DFT results

Formula; Symmetry; Method; Result
Rh2Pt; Pnma; r²SCAN; "mean Bader basin volume (Rh) 13.5 Å³; mean Bader basin volume (Pt) 15.6 Å³"
La6Ga2C; P2_1/c; r²SCAN; "mean Bader basin volume (La) 29.6 Å³; mean Bader basin volume (Ga) 36.5 Å³; mean Bader basin volume (C) 17.7 Å³"
La8Si3Sb3; C2; r2SCAN+rVV10; "mean Bader basin volume (La) 25.0 Å³; mean Bader basin volume (Si) 35.2 Å³; mean Bader basin volume (Sb) 40.5 Å³"
CsNa2Cl3·2H2O; C2/c; r²SCAN; "mean Bader basin volume (Cs) 37.0 Å³; mean Bader basin volume (Na) 9.0 Å³; mean Bader basin volume (O) 19.9 Å³; mean Bader basin volume (H) 2.2 Å³; mean Bader basin volume (Cl) 35.2 Å³"